Nd2Rh2CuGe3 (Amm2); DFT-r2SCAN; volume of the conventional unit cell (16 atoms): 304.2 Å³
CsNa₂Cl₃ (Immm); r2SCAN+rVV10; cell volume V (Z = 2): 344.4 Å³
ZnHgSSe (P3m1); DFT (LDA); cell volume (4 atoms): 92.07 Å³
Y₂RuIn₈ (P4/mmm); DFT-r2SCAN; conventional cell volume: 258.1 Å³; number of atoms in the cell: 11
YOH (R3̄m); MS0; volume of the unit cell (hexagonal axes, Z = 6): 227.4 Å³; volume per atom: 12.64 Å³
W₂MoS₉ (Cmmm); DFT-PBE; cell volume V (Z = 2): 672.9 Å³
WCrO₆ (P4cc); DFT-PBEsol; volume of the unit cell: 198.0 Å³; number of formula units Z: 2
Cs₆B₂S₅O (Pm); DFT-PBEsol; unit cell volume: 648.5 Å³; number of atoms in the cell: 14; volume per atom: 46.32 Å³
Zn₂MoO₄(TeO₃) (P2₁); r2SCANh; unit cell volume (22 atoms): 310.4 Å³
Zr₂Ir₂SbAs (Pm); DFT-r2SCAN; unit cell volume: 483.8 Å³; number of formula units Z: 4; volume per atom: 20.16 Å³
TaNbTe₄ (P2/m); DFT (LDA); conventional cell volume: 149.7 Å³; number of formula units Z: 1
H₂TeAsF₅ (P2₁); DFT (LDA) (remark: doubtful: the cells may differ in a second way, such as a distortion that only some of them made, so their differences needn't come from the stated change); unit cell volume: 246.8 Å³; number of atoms in the cell: 18; volume per atom: 13.71 Å³
GeMoSe₃Te (Pm); rev-vdW-DF2; volume of the conventional unit cell: 140.8 Å³; number of atoms in the cell: 6
Al2SbP (I-42d); HSE06+D3; unit cell volume: 377.3 Å³; number of formula units Z: 4
GaAs (R-3m); GFN1-xTB (tight binding); unit cell volume (hexagonal axes): 305.5 Å³; number of atoms in the cell: 12
ruthenium aluminide (Pm); DFT-PBEsol; cell volume V: 108.8 Å³; number of atoms in the cell: 8
magnesium metatitanate (P4mm); rev-vdW-DF2; volume of the conventional unit cell (5 atoms): 62.30 Å³
BaCa₂Ta₂O₈ (R3m); MS-B86bl; cell volume (hexagonal axes, Z = 3): 634.9 Å³
LaPd₄B (Pnma); DFT-r2SCAN; unit cell volume (Z = 4): 397.7 Å³
Mg₄FeO₅ (Cm); r2SCAN+U; conventional cell volume: 380.0 Å³; number of formula units Z: 4; volume per atom: 9.500 Å³
Ba₂Y₂Ni₄O₁₁ (Cmmm); PBE+U; unit-cell volume: 461.7 Å³; number of formula units Z: 2; volume per atom: 12.15 Å³
InRhF₆ (R3̄); r2SCAN+rVV10; cell volume V (hexagonal axes, Z = 3): 303.1 Å³; volume per atom: 12.63 Å³
CsMn₄AsS₃ (I4mm); DFT-r2SCAN; conventional cell volume (18 atoms): 414.7 Å³
CuTl₂PSe₂ (I4̄m2); vdW-DF2; unit cell volume: 375.8 Å³; number of atoms in the cell: 12